First-principles data

Mo3W4V4 (C2/m) by DFT-r2SCAN -> reflectance (λ = 450 nm) 56 %, reflectance (λ = 550 nm) 56 %, reflectance (λ = 633 nm) 58 %, reflectance (λ = 650 nm) 59 %
Pt3Sc2Si5 (Cmc2_1) by DFT-r2SCAN -> reflectance (λ = 450 nm) 51 %, reflectance (λ = 550 nm) 50 %, reflectance (λ = 633 nm) 51 %, reflectance (λ = 650 nm) 51 %
Al6Zn2Pd (Immm) by DFT-r2SCAN -> reflectance (λ = 450 nm) 70 %, reflectance (λ = 550 nm) 54 %, reflectance (λ = 633 nm) 43 %, reflectance (λ = 650 nm) 42 %
AgPd4Sc (C2/m) by DFT-r2SCAN -> reflectance (λ = 450 nm) 56 %, reflectance (λ = 550 nm) 57 %, reflectance (λ = 633 nm) 55 %, reflectance (λ = 650 nm) 55 %
AlSr (P6_3/mmc) by r²SCAN+rVV10 -> reflectance (λ = 450 nm) 46 %, reflectance (λ = 550 nm) 52 %, reflectance (λ = 633 nm) 58 %, reflectance (λ = 650 nm) 58 %
Nb2Lu2O7 (Fd-3m) by DFT-r2SCAN -> reflectance (λ = 450 nm) 15 %, reflectance (λ = 550 nm) 16 %, reflectance (λ = 633 nm) 18 %, reflectance (λ = 650 nm) 18 %
Rh6CaP4 (P-6m2) by DFT-r2SCAN -> reflectance (λ = 450 nm) 52 %, reflectance (λ = 550 nm) 49 %, reflectance (λ = 633 nm) 50 %, reflectance (λ = 650 nm) 51 %
Cu2Zr2Si3 (Cmcm) by DFT-r2SCAN -> reflectance (λ = 450 nm) 50 %, reflectance (λ = 550 nm) 54 %, reflectance (λ = 633 nm) 52 %, reflectance (λ = 650 nm) 51 %
CuLaSbO (P4/nmm) by DFT-r2SCAN -> reflectance (λ = 450 nm) 36 %, reflectance (λ = 550 nm) 23 %, reflectance (λ = 633 nm) 15 %, reflectance (λ = 650 nm) 13 %
CuPdBa (P-6m2) by DFT-r2SCAN -> reflectance (λ = 450 nm) 46 %, reflectance (λ = 550 nm) 44 %, reflectance (λ = 633 nm) 41 %, reflectance (λ = 650 nm) 41 %
RhVNbTa (P4mm) by DFT-r2SCAN -> reflectance (λ = 450 nm) 53 %, reflectance (λ = 550 nm) 63 %, reflectance (λ = 633 nm) 64 %, reflectance (λ = 650 nm) 64 %
BaRh2In2 (Fddd) by DFT-r2SCAN -> reflectance (λ = 450 nm) 48 %, reflectance (λ = 550 nm) 52 %, reflectance (λ = 633 nm) 54 %, reflectance (λ = 650 nm) 55 %